Calculated properties

GaAs, (Be(Ga) + H(i)) complex by HSE06 hybrid DFT -> spin magnetic moment in the 0 charge state 0 μ_B